Computed values

crystal; space group; case; method; result
orthorhombic Fe2Pd3Ni3; Pmmm, #47; (001)-plane biaxial strain: -2%; DFT (LDA); "density of states within about 0.2 eV of the Fermi level 0.875 states/eV per atom; spin polarisation near the Fermi level -62.34 %; largest spin moment on one atom 2.984 μB; magnetocrystalline anisotropy (positive for an easy axis) 0.047 meV/atom; magnetocrystalline anisotropy per volume (positive for an easy axis) 0.636 MJ/m³; orbital moment of the most magnetic element 0.064 μB"
orthorhombic TaTi3CN; Imm2, #44; -; r²SCAN+SOC; density of states within about 0.2 eV of the Fermi level 0.414 states/eV per atom